Computed values

According to HSE06, Rb<sub>3</sub>NaAuICl<sub>2</sub> (space group #6) (+1.5% shear strain between [100] and [010]) has a lowest ω<sub>opt</sub>(Γ) (< 0 if imaginary) of 27.86 cm⁻¹.
At the r2SCAN level, AcSBr (space group #129) (-1.2% uniaxial strain along [001]) shows a lowest ω<sub>opt</sub>(Γ) (< 0 if imaginary) of 63.39 cm⁻¹, a mean high-frequency relative permittivity of 4.440, a long-wavelength index of refraction (isotropic average) of 2.107 and a double refraction (n<sub>e</sub> − n<sub>o</sub>) of -0.091.
At the MACE-MPA-0 (machine-learned potential) level, Mg<sub>3</sub>Y<sub>2</sub>Sc (space group #123) shows a lowest ω<sub>opt</sub>(Γ) (< 0 if imaginary) of 81.25 cm⁻¹.
At the HSE06 level, Ag<sub>5</sub>Au<sub>3</sub> (space group #10) shows a lowest ω<sub>opt</sub>(Γ) (< 0 if imaginary) of 55.88 cm⁻¹.
According to r2SCAN, KNaCdSe<sub>2</sub> (space group #119) (on the lattice of KNaCdTe2) has a lowest ω<sub>opt</sub>(Γ) (< 0 if imaginary) of -42.68 cm⁻¹, a mean high-frequency relative permittivity of 4.435 and a long-wavelength index of refraction (isotropic average) of 2.106.
According to r2SCAN, Ti<sub>2</sub>VSi<sub>2</sub>Ge (space group #65) has a lowest ω<sub>opt</sub>(Γ) (< 0 if imaginary) of 61.54 cm⁻¹.
At the rVV10 level, C<sub>23</sub>H<sub>11</sub>F<sub>5</sub>O<sub>2</sub>S<sub>2</sub> (space group #2) (at 0.5 GPa) shows a lowest ω<sub>opt</sub>(Γ) (< 0 if imaginary) of 37.82 cm⁻¹.
At the MACE-MPA-0 (machine-learned potential) level, SrWS<sub>4</sub> (space group #88) shows a lowest ω<sub>opt</sub>(Γ) (< 0 if imaginary) of 53.34 cm⁻¹.
At the r2SCAN level, CsTaOBrCl<sub>3</sub> (space group #1) shows a lowest ω<sub>opt</sub>(Γ) (< 0 if imaginary) of 36.91 cm⁻¹.
At the PBEsol level, HfCoZn (space group #63) (+1.5% uniaxial strain along [100]) shows a lowest ω<sub>opt</sub>(Γ) (< 0 if imaginary) of 116.8 cm⁻¹.
According to AM05, ZnPd<sub>5</sub>As (space group #123) has a lowest ω<sub>opt</sub>(Γ) (< 0 if imaginary) of 91.29 cm⁻¹.
According to r2SCAN, Cd2HgZn3S6 (space group P3m1) has a lowest ω<sub>opt</sub>(Γ) (< 0 if imaginary) of 22.79 cm⁻¹.
According to HSE06, Zr<sub>2</sub>Fe<sub>2</sub>Al (space group #71) (+3% uniaxial strain along [100], other dimensions held) has a lowest ω<sub>opt</sub>(Γ) (< 0 if imaginary) of 136.8 cm⁻¹.
At the SevenNet-0 (machine-learned potential) level, Sn<sub>5</sub>S<sub>2</sub>Te<sub>3</sub> (space group #8) shows a lowest ω<sub>opt</sub>(Γ) (< 0 if imaginary) of 32.99 cm⁻¹.
According to r2SCAN, Mg<sub>2</sub>Sb<sub>2</sub>O<sub>7</sub> (space group #12) has a lowest ω<sub>opt</sub>(Γ) (< 0 if imaginary) of 66.45 cm⁻¹, a mean high-frequency relative permittivity of 3.209 and a long-wavelength index of refraction (isotropic average) of 1.791.
According to PBEsol, MgHg<sub>3</sub>Te<sub>4</sub> (space group #38) (on the lattice of CdHg3Te4) has a lowest ω<sub>opt</sub>(Γ) (< 0 if imaginary) of 17.63 cm⁻¹.